Computed values

DFT-LDA gives MoRuCo (space group P63/mmc) a unit cell volume (Z = 2) of 75.48 Å³ and a volume per atom of 12.58 Å³.